rhombohedral Ba-Co-Ga compound Ba2CoGa [R3m, No. 160] was studied in PET-OMat-S (machine-learned potential), where its volume of the unit cell (hexagonal axes) equals 436.3 Å³ and its number of atoms in the cell equals 12.

rhombohedral Zn3Cd4S5Te2 [R3m, No. 160] was studied in HSE, where its unit-cell volume (hexagonal axes) equals 1073 Å³ and its number of atoms in the cell equals 42.

delta-Er2S3 [P21/m, No. 11] was studied in BEEF-vdW, where its unit cell volume (Z = 6) equals 706.5 Å³.

Within GGA-PBE, SnP2S6 [R3] is found to have a cell volume V (hexagonal axes) of 737.1 Å³ and a number of formula units Z of 3.